Calculated properties

* La$_4$Ni$_5$Cu$_2$ in P2/m: r²SCAN E$_f$ -0.21 eV/atom
* AgIn$_3$Te$_2$Se$_3$ in P1: r²SCAN+rVV10 E$_f$ -0.51 eV/atom
* Fe$_6$AlGe in P4/mmm: GGA-PBEsol E$_f$ -0.16 eV/atom
* HfZrCu in Fmmm: r²SCAN E$_f$ -0.11 eV/atom
* Li$_3$NbO$_4$ in Pmn2$_1$: rev-vdW-DF2 (remark: doubtful: it includes the strain energy of another functional's geometry) E$_f$ -2.61 eV/atom
* Ru$_3$Ni$_3$GeSi$_5$ in P4mm: optB86b-vdW E$_f$ -0.39 eV/atom
* Zr$_4$Ti$_2$In$_3$N$_3$ in C2/c: r²SCAN E$_f$ -1.19 eV/atom
* Ag$_{16}$Al$_8$ReB$_7$Se$_{32}$ in P-4: HSEsol E$_f$ -0.41 eV/atom